DFT results

formula  symmetry  method  remark  magnetic moment [μB/formula unit]
Cu3In2Ti  P4/mmm  GGA-PBEsol  another spin order may be lower  0.67
Ca2FeOsO6  Pca21  r2SCAN+U  -  0.00
Ag3CoNi4  Cmmm  HISS  another spin order may be lower  6.11
F6Mn5  R-3m  r2SCAN+U  -  5.00
CuFe2H2As2O10  P-1  r2SCAN+U  -  0.00
NpO3  C2/c  r²SCAN  -  0.00
Ni3Si8  Pm-3m  GGA-PBEsol  -  0.00
KP2Rh4Zn2  P4/mmm  r²SCAN  -  0.00
KLiO7S2  P1  r²SCAN  -  0.00
TaCoNi2Al4  P4/mmm  HSE  another spin order may be lower  1.44
BiSe6TlZr2  R-3  r²SCAN  -  0.00
Ba6N3Te  P21/m  r2SCAN+rVV10  -  0.34
B2 CoFe  -  r²SCAN  -  4.82
MoCo7  P-6m2  HSE  another spin order may be lower  13.94
CoFe2  I4/mmm  LDA+SOC  -  6.87
Cl2O  I41/amd  r2SCAN+D4  -  0.00
SrCr3O4  Pm-3n  r2SCAN+U  -  0.00
Ga2NiRh3  Cmmm  HSE  another spin order may be lower  1.88
Al2Co4CrFe  R-3m  LAK  -  8.30
Cu3PS4  I-42m  r²SCAN  -  0.00
PtReS8W2  P3m1  LDA  -  0.00
Fe2Ge3Sc3  Cmcm  GGA-PBE  -  0.00
Co2CuTa  P3m1  GGA-PBE  another spin order may be lower  2.90
B2C2Y  Pmmm  r²SCAN  -  0.00
CrCsO2  C2/m  r2SCAN+U  -  0.00
Cs4Ag2VAsTe8  P-1  r2SCAN+rVV10  -  0.00
LiHf2Ge2  P4/mbm  GGA-PBEsol  -  0.00
Si3Ti5  P63/mcm  r2SCAN-L  -  0.00
BaRuSbO6  P312  MS-B86bl  other calculations of this phase find no net moment  3.00
CdPt5Ra4  C2/m  GGA-PBEsol  -  0.00
Lu12O28Ta3W  P1  r²SCAN  the magnetic order is undecided  1.00
Cr3FeNi12  P4/mmm  r²SCAN  -  14.58